We ran r²SCAN on hexagonal Hf<sub>5</sub>AlSn<sub>3</sub> [P6<sub>3</sub>/mcm, no. 193] and found that its density is 11.34 g/cm³, its cohesive energy E<sub>c</sub> is 5.48 eV per atom and its DOS(E<sub>F</sub>) is 0.545 per eV per atom.